Simulation summary

With r2SCAN+rVV10, we obtain for rock salt EuTe in Fm-3m a plasma frequency ωp of 0.94 eV, a r.m.s. Fermi speed of 2.56 ×10⁵ m/s, a product of electrical resistivity ρ and carrier mean free path λ of 164 ×10⁻¹⁶ Ω m² and a spin polarization of the current of 100 %.